DFT results

MgAl2O4 spinel (structure relaxed at the r²SCAN level) was studied in r²SCANh, where its computed least direct gap equals 7.09 eV.

ScTaP2 (R3m) was studied in r2SCAN meta-GGA, where its interband ε2 (3 eV) equals 14 and its interband ε2 (5 eV) equals 12.

Within r2SCAN meta-GGA, RbSrNbO4 (P2_1/m) is found to have a r2SCAN gap without the coupling of 4.73 eV.

Within DFT (PBEsol), a (110) slab of LiSrO (P4/nmm) is found to have a work function of 2.15 eV.

Sc3NiPd2 (P4/mmm) was studied in r2SCAN meta-GGA, where its colour CIELAB (L*) equals 69, its colour CIELAB (a*) equals 6, its colour CIELAB (b*) equals 14 and its colour CIELAB (C*) equals 16.

Within r²SCAN+U, Ag2CuAlO4 (P2/m) is found to have a nearest neighbours (Al–O) of 1.90 Å, a nearest neighbours (Cu–O) of 1.99 Å and a nearest neighbours (Ag–O) of 2.08 Å.

SrCaHf2O6 (Imm2) was studied in HSE03+SOC, where its lowest optical phonon at the zone centre (negative if imaginary) equals 42.84 cm⁻¹.

Mn6SnPo4 (I4/mmm) was studied in r²SCAN+rVV10, where its density equals 6.88 g/cm³ and its cohesive energy equals 3.31 eV/atom.

Within r²SCAN+rVV10, F-43m ZnSe(110) on Pnma Sb2S3(100), coincidence cell 2 is found to have a work of separation of 0.191 J/m², a shortest distance across of 2.60 Å and an interface dipole of 0.213 eV.

Within r2SCAN meta-GGA, Gd2Zn2In (P4/mbm) (in the Gd2Cu2In lattice) is found to have a net magnetic moment of 3.09 μB/atom.

Within r2SCAN meta-GGA, Ac3BiSn4O14 (R-3m) is found to have a nearest neighbours (Sn–O) of 2.09 Å, a nearest neighbours (Bi–O) of 2.25 Å and a nearest neighbours (Ac–O) of 2.39 Å.

Ba6Sc2Al4O15 (P2/c) (for T = 300 K) was studied in r2SCAN meta-GGA, where its frequency below which heat is carried (50%) equals 41 cm-1 and its frequency below which heat is carried (90%) equals 316 cm-1.

Gd2MnCrO6 (P2_1/c) was studied in r²SCAN+U, where its mean Bader charge (Gd) equals 2.16 e, its mean Bader charge (Mn) equals 1.82 e, its mean Bader charge (Cr) equals 1.84 e and its mean Bader charge (O) equals -1.33 e.

SrTi2O5 (Cmcm) was studied in r2SCAN meta-GGA, where its mean longitudinal polar phonon equals 81 meV.

Ta3VIr4 (P2/m) was studied in r2SCAN meta-GGA, where its absorption of a small sphere in water (400 to 700 nm) equals 8.5 μm²/μm³ and its absorption of a small sphere in water (700 to 1350 nm) equals 6.5 μm²/μm³.

Within r²SCAN with HSE06 band edges, O vacancy in wolframite InTaO4 (P2/c) (site 4g at 0.24 0.12 0.6, in the growth that favours it most) (remark: further charges may be stable) is found to have a formation energy with Fermi level in mid gap of 0.92 eV.